Simulation summary

Ca$_4$HfGe$_3$O$_{12}$ [P-1]; r²SCAN; cell volume 219.7 Å³; number of atoms in the cell 20
InGaS$_2$ [P2$_1$/m]; GGA-PBEsol; cell volume (8 atoms) 213.7 Å³; volume per atom 26.71 Å³
NaGaIn$_2$Cl$_6$ [R-3]; r²SCAN+SOC; cell volume (hexagonal axes) 779.7 Å³; number of formula units Z 3
cubic perovskite caesium tin iodide; WC; cell volume 234.7 Å³; number of formula units Z 1
SrPt$_2$Au$_3$ [P6/mmm]; GGA-PBEsol; cell volume (Z = 1) 118.5 Å³; volume per atom 19.75 Å³
Hf$_3$ScTi$_4$Sb$_4$ [I4mm]; r²SCAN+SOC; cell volume 484.7 Å³; number of formula units Z 2; volume per atom 20.20 Å³
Ba(SCN)Cl [P2$_1$/m]; r²SCAN; cell volume 235.5 Å³; number of atoms in the cell 10; volume per atom 23.55 Å³
Ti2Zn5Al [Pbam]; r²SCAN; cell volume (Z = 2) 234.6 Å³